First-principles data

formula	symmetry	functional	result
chalcopyrite GaAlAs2	I-42d	DFT (r2SCAN)	volume of the conventional unit cell 365.1 Å³; number of atoms in the cell 16
Mo	-	EAM (force field)	conventional cell volume (2 atoms) 31.26 Å³; volume per atom 15.63 Å³
L21 ScPd₂Ga	-	DFT (r2SCAN)	unit cell volume (16 atoms) 254.4 Å³; volume per atom 15.90 Å³
ZrIrCuAl	F4̄3m, no. 216	DFT (r2SCAN)	cell volume (16 atoms) 248.6 Å³